DFT results

r²SCAN predicts that Sc4Zn3Ga in R-3m has a volume of the unit cell (hexagonal axes, Z = 3) of 443.8 Å³.
GGA-PBEsol gives sodium lead platinum oxide (NaPbPt6O8) in Pm-3 a conventional cell volume of 192.0 Å³ and a number of formula units Z of 1.
GGA-PBEsol predicts that BaZn in Pm-3m has a volume of the conventional unit cell (2 atoms) of 63.46 Å³.
GGA-PBEsol predicts that PrNiO2 in P4/mmm has a volume of the unit cell of 47.31 Å³, a number of formula units Z of 1 and a volume per atom of 11.83 Å³.